Q: What does revPBE give for CdHgZnSe3 [P3m1]?
A: The volume of the conventional unit cell is 172.8 Å³ and the number of formula units Z is 1.

Q: What does PET-OMat-S (machine-learned potential) give for calcite-type NiCO₃ (remark: not the ground state)?
A: The unit cell volume (hexagonal axes) is 280.1 Å³ and the number of formula units Z is 6.

Task: estimate the r²SCAN result for the niobium gallium silicide Nb₃₆GaSi₂₃ [Pmm2, no. 25].
Answer: cell volume 954.6 Å³ and number of atoms in the cell 60

Q: What does GGA-PBEsol give for the strontium copper tungsten oxide Sr₂CuWO₆ [C2/m, no. 12]?
A: The unit-cell volume is 248.8 Å³ and the number of atoms in the cell is 20.

Q: What does r²SCAN give for MgBaTe₂O₇ [Ama2, no. 40]?
A: The cell volume (Z = 4) is 621.3 Å³.

Q: What does r²SCAN+rVV10 give for RbMg2Mn2As3 [P4mm]?
A: The cell volume (8 atoms) is 191.9 Å³ and the volume per atom is 23.99 Å³.

Q: What does r²SCAN give for La₄GeBi [P2₁/m, no. 11]?
A: The cell volume is 386.6 Å³ and the number of atoms in the cell is 12.

Task: estimate the r²SCAN+rVV10 result for Rh4AgIn5 [P4/m].
Answer: volume of the unit cell 169.1 Å³, number of formula units Z 1 and volume per atom 16.91 Å³

Task: estimate the r²SCAN result for the Gd-Ag compound GdAg₂ [I4/mmm, no. 139].
Answer: unit cell volume 130.4 Å³ and number of atoms in the cell 6

Task: estimate the r²SCAN result for the Cs-Au-Sn compound Cs₄AuSn₃ [I4̄, no. 82].
Answer: cell volume (Z = 8) 2870 Å³

Q: What does rev-vdW-DF2 give for MnOF [Pnma]?
A: The unit-cell volume is 136.3 Å³ and the number of atoms in the cell is 12.

Q: What does GGA-PBE give for HfRh3 [Pm-3m]?
A: The unit cell volume is 61.72 Å³, the number of formula units Z is 1 and the volume per atom is 15.43 Å³.

Task: estimate the GGA-PBEsol result for CeB₃C₃ [R3m, no. 160].
Answer: unit cell volume (hexagonal axes, 21 atoms) 197.8 Å³ and volume per atom 9.418 Å³

Task: estimate the GGA-PBEsol result for BNO₄ [I4̄, no. 82].
Answer: cell volume 96.53 Å³, number of formula units Z 2 and volume per atom 8.044 Å³

Q: What does PET-OMAD-S (machine-learned potential) give for Zn2GaPN4 [I-4]?
A: The unit cell volume (16 atoms) is 169.4 Å³.

Task: estimate the r²SCAN result for the strontium nickel iridium arsenide Sr₃Ni₄Ir₂As₆ [Immm, no. 71].
Answer: cell volume 573.3 Å³, number of atoms in the cell 30 and volume per atom 19.11 Å³

Task: estimate the r²SCAN result for the Sc-Co-Zn compound Sc₆Co₅Zn [Immm, no. 71].
Answer: unit cell volume 388.6 Å³, number of formula units Z 2 and volume per atom 16.19 Å³

Task: estimate the GGA-PBEsol result for NbGeAs [P4/nmm, no. 129].
Answer: volume of the conventional unit cell (Z = 2) 99.78 Å³

Task: estimate the PET-MAD-S 1.6+D3(BJ) (machine-learned potential) result for AlIn₄As₄Sb [R3m, no. 160].
Answer: conventional cell volume (hexagonal axes) 845.4 Å³ and number of formula units Z 3

Q: What does MEAM (force field) give for the Co-Pt compound Co₄Pt [I4/m, no. 87]?
A: The unit cell volume is 122.3 Å³ and the number of formula units Z is 2.

Q: What does r²SCAN+rVV10 give for W₃Nb₂S₂Se₈ [P3m1, no. 156]?
A: The unit cell volume (Z = 1) is 310.2 Å³.

Q: What does PET-OMAD-S (machine-learned potential) give for SnPb₄Se₂Te₃ [R3m, no. 160]?
A: The unit cell volume (hexagonal axes, 30 atoms) is 926.9 Å³.

Q: What does GGA-PBEsol give for Sn₂MgTeO₆ [Fm3̄m, no. 225]?
A: The volume of the conventional unit cell (Z = 4) is 497.8 Å³ and the volume per atom is 12.44 Å³.

Q: What does GGA-PBEsol give for the Nb-Co-Cu compound Nb₃Co₂Cu [P4/mmm, no. 123]?
A: The unit cell volume (6 atoms) is 83.45 Å³.

Task: estimate the r²SCAN result for the Sr-Cu-Ga compound Sr₂Cu₃Ga₅ [Ibam, no. 72].
Answer: unit cell volume (Z = 4) 764.0 Å³

Q: What does r²SCAN give for Mo8Si3Ge [P422]?
A: The unit-cell volume is 175.6 Å³ and the number of formula units Z is 1.

Q: What does r²SCAN give for CuSrSi₂O₆ [P1̄, no. 2]?
A: The volume of the conventional unit cell (20 atoms) is 269.6 Å³.

Q: What does r²SCAN+rVV10 give for AlO₄N [Cmcm, no. 63]?
A: The cell volume V is 229.9 Å³ and the number of formula units Z is 4.

Task: estimate the r²SCAN result for the Au-Al compound Au₄Al₅ [P1̄, no. 2].
Answer: unit cell volume (9 atoms) 147.3 Å³

Q: What does r²SCAN give for CrRhPt4 [Fddd]?
A: The volume of the conventional unit cell is 707.0 Å³, the number of atoms in the cell is 48 and the volume per atom is 14.73 Å³.

Task: estimate the r²SCAN+rVV10 result for AlB₃O₆ [P2₁/c, no. 14].
Answer: volume of the conventional unit cell 363.2 Å³, number of formula units Z 4 and volume per atom 9.080 Å³

Q: What does r²SCAN+rVV10 give for NiThAsN [P4/nmm, no. 129]?
A: The unit cell volume is 135.6 Å³ and the number of atoms in the cell is 8.